Simulation summary

When La2MnC2 (C2/m, No. 12) is calculated with DFT (r2SCAN), the convex hull distance ΔE_hull is 95 meV atom⁻¹, the cohesive energy is 5.44 eV/atom, the density of states at the Fermi level is 0.35 per eV per atom, the band value of the electronic specific heat coefficient is 4.10 mJ/(mol K²) and the density is 6.50 g cm⁻³. We ran DFT (r2SCAN) on DyAl2Si2 (P-3m1, No. 164) and found that its convex hull distance ΔE_hull is 0.0 meV atom⁻¹, its density of states at the Fermi level is 0.30 per eV per atom, its band value of the electronic specific heat coefficient is 3.60 mJ/(mol K²) and its density is 4.55 g cm⁻³. We ran PBEsol+DMFT on Ta4Mo (I4/m) and found that its Sommerfeld coefficient γ is 13.140 mJ/(mol K²). When Ca2Rh5InB2 (P4/mbm, No. 127) is calculated with DFT (r2SCAN), the convex hull distance ΔE_hull is 0.0 meV atom⁻¹, the cohesive energy is 5.27 eV/atom, the density of states at the Fermi level is 0.32 per eV per atom, the band value of the electronic specific heat coefficient is 7.4 mJ/(mol K²) and the density is 8.31 g cm⁻³. We ran DFT (r2SCAN) on Sr4Ni3C5 (C2/m) and found that its convex hull distance ΔE_hull is 0.0 meV atom⁻¹, its cohesive energy is 5.12 eV/atom, its density of states at the Fermi level is 0.21 per eV per atom, its band value of the electronic specific heat coefficient is 5.9 mJ/(mol K²) and its density is 4.59 g cm⁻³. We ran DFT (r2SCAN) on TiNi2Cu2 (Immm, No. 71) and found that its convex hull distance ΔE_hull is 82 meV atom⁻¹, its cohesive energy is 4.55 eV/atom, its density of states at the Fermi level is 0.58 per eV per atom, its band value of the electronic specific heat coefficient is 6.80 mJ/(mol K²) and its density is 8.14 g cm⁻³. When GeMo2SiSb2 (P-4m2) is calculated with PBEsol+DMFT, the Sommerfeld coefficient γ is 13.242 mJ/(mol K²). We ran DFT (r2SCAN) on YScCr2B8 (Pmc21) and found that its convex hull distance ΔE_hull is 8 meV atom⁻¹, its cohesive energy is 6.10 eV/atom, its density of states at the Fermi level is 0.04 per eV per atom, its band value of the electronic specific heat coefficient is 1.1 mJ/(mol K²) and its density is 4.77 g cm⁻³. We ran DFT (r2SCAN) on K3VO(CO3)(O2)2 (Cm, No. 8) and found that its constant-volume heat capacity at 50 K is 64 J/(mol K), its constant-volume heat capacity at 100 K is 131 J/(mol K), its constant-volume heat capacity at 200 K is 199 J/(mol K), its constant-volume heat capacity at 298 K is 235 J/(mol K), its constant-volume heat capacity at 600 K is 287 J/(mol K) and its constant-volume heat capacity at 1000 K is 308 J/(mol K). When BaMg5Sb4 (P-3m1, No. 164) is calculated with r2SCAN+rVV10, the phonon entropy S_ph(50 K) is 54 J/(mol K), the phonon entropy S_ph(100 K) is 146 J/(mol K), the phonon entropy S_ph(200 K) is 285 J/(mol K), the phonon entropy S_ph(298 K) is 377 J/(mol K), the phonon entropy S_ph(600 K) is 547 J/(mol K) and the phonon entropy S_ph(1000 K) is 673 J/(mol K). When HfTe3 (hafnium tritelluride) (Cmcm, No. 63) is calculated with r2SCAN+rVV10, the convex hull distance ΔE_hull is 19 meV atom⁻¹, the cohesive energy is 4.27 eV/atom, the density of states at the Fermi level is 0.26 per eV per atom, the band value of the electronic specific heat coefficient is 2.48 mJ/(mol K²), the density is 7.88 g cm⁻³ and the E_form (SOC) is -0.719 eV/atom. When GeNb2SiSb2 (P-4m2, No. 115) is calculated with PBEsol+DMFT, the Sommerfeld coefficient γ is 2.886 mJ/(mol K²). We ran DFT (r2SCAN) on ScCo6Al5 (Cmmm, No. 65) and found that its convex hull distance ΔE_hull is 21 meV atom⁻¹, its cohesive energy is 4.67 eV/atom, its density of states at the Fermi level is 0.20 per eV per atom, its band value of the electronic specific heat coefficient is 5.5 mJ/(mol K²) and its density is 6.15 g cm⁻³. When tetragonal CsAuBr3 perovskite (I4/mmm, No. 139) is calculated with r2SCAN+rVV10, the constant-volume heat capacity at 50 K is 80.5 J/(mol K), the constant-volume heat capacity at 100 K is 106.5 J/(mol K), the constant-volume heat capacity at 200 K is 119.0 J/(mol K), the constant-volume heat capacity at 298 K is 122.0 J/(mol K), the constant-volume heat capacity at 600 K is 124.0 J/(mol K) and the constant-volume heat capacity at 1000 K is 124.5 J/(mol K). When Ag2Cr2RhS6 (C2/m, No. 12) is calculated with DFT (r2SCAN), the phonon entropy S_ph(50 K) is 46 J/(mol K), the phonon entropy S_ph(100 K) is 112 J/(mol K), the phonon entropy S_ph(200 K) is 235 J/(mol K), the phonon entropy S_ph(298 K) is 328 J/(mol K), the phonon entropy S_ph(600 K) is 508 J/(mol K) and the phonon entropy S_ph(1000 K) is 647 J/(mol K). When YCuSb2 (P4/nmm, No. 129) is calculated with DFT (r2SCAN), the mass density at 300 K is 7.07 g cm⁻³, the static bulk modulus is 74 GPa, the inverse compressibility at 0 K is 73 GPa, the inverse compressibility at 300 K is 69 GPa, the heat capacity C_p at 300 K is 100.8 J/(mol K) and the specific heat c at T = 300 K is 0.254 J g⁻¹ K⁻¹.